Calculated properties

According to r2SCAN, ScFe<sub>3</sub>Co<sub>8</sub>Ga<sub>4</sub> intermetallic (R-3m, No. 166) has a nearest neighbours (Co–Ga) of 2.42 Å, a nearest neighbours (Fe–Co) of 2.43 Å and a nearest neighbours (Sc–Co) of 2.52 Å. According to r²SCAN+rVV10, a neutral O vacancy in SrBi2O4 (C2/m) has a change of the net moment by a vacancy of 0.00 μB. According to r²SCAN+rVV10, C<sub>20</sub>H<sub>14</sub>O<sub>2</sub>S<sub>2</sub> (C2/c, No. 15) has a field gradient Vzz (O) of -15.7 ×10²¹ V/m², a field gradient's asymmetry (O) of 0.06, a quadrupole coupling size (O) of 9.70 MHz, a highest NQR line (O) of 2.91 MHz, a field gradient Vzz (S) of 16.7 ×10²¹ V/m² and a field gradient's asymmetry (S) of 0.49. According to r²SCAN+U, K<sub>2</sub>SrU<sub>2</sub>O<sub>7</sub> (potassium strontium uranium oxide) (I4/mmm, No. 139) has a volume of 17.3 Å³ per atom. According to r²SCAN+U+rVV10, Fr3Fe2Cl9 (P63/mmc) has a vibrational free energy (50 K) of 25 meV/atom, a vibrational free energy (100 K) of 18 meV/atom, a vibrational free energy (200 K) of -9 meV/atom, a vibrational free energy (298 K) of -46 meV/atom, a vibrational free energy (600 K) of -204 meV/atom and a vibrational free energy (1000 K) of -473 meV/atom. At the r²SCAN+DMFT at 600 K level, Ca<sub>3</sub>RuO<sub>6</sub> (calcium ruthenium oxide) (R-3, No. 148) (double counting: following, kelvin: 600) shows a magnetic ions' share of the states at the poorer edge of the gap by DMFT, taken as 0 if there is no gap or a wide band sets it of 0.00 %. According to r2SCAN, Al<sub>9</sub>Si<sub>2</sub>O<sub>16</sub>(BO<sub>3</sub>) (Cm, No. 8) has an electron Frohlich coupling of 1.87, an electron polaron binding of 180 meV, an electron polaron mass of 0.65 m_e, a hole Frohlich coupling of 9.51 and a mean longitudinal polar phonon of 94 meV. According to r²SCAN+SOC, electrons in MgSn(BO3)2 (R-3) has a Seebeck coefficient at 600 K (doping 1e+18 per cm³) of -550 μV/K, a Seebeck coefficient at 600 K (doping 1e+19 per cm³) of -353 μV/K, a Seebeck coefficient at 600 K (doping 1e+20 per cm³) of -170 μV/K and a Seebeck coefficient at 600 K (doping 1e+21 per cm³) of -56 μV/K. According to r²SCAN+rVV10, Pd2GeO6 (C2/m) (at 600 K) has a median speed (heat carriers along the worst direction) of 1.5 km/s and a median lifetime (heat carriers along the worst direction) of 19 ps. At the r2SCAN level, HfV2O7 (Pa-3) shows an energy above hull of 0.0 meV/atom, a cohesive energy of 6.48 eV/atom, a density of 3.73 g/cm³ and a formation energy with spin-orbit coupling of -2.915 eV/atom. According to r²SCAN+rVV10, the (110) surface of Cu3PTe4 (I-42m) has a surface energy of 0.47 J/m². According to r2SCAN, Co<sub>6</sub>Zn<sub>2</sub>CN (P4/mmm, No. 123) has a bulk modulus of 221 GPa.